DFT results

Ag2 O2 Sr1 in I41/amd
functional: r2SCAN with spin–orbit coupling
thermoelectric power of the undoped crystal at 900 K: -701 uV/K

ScHf4In in Cmmm
functional: r²SCAN
Fermi-level DOS including spin-orbit effects: 0.86 per eV per atom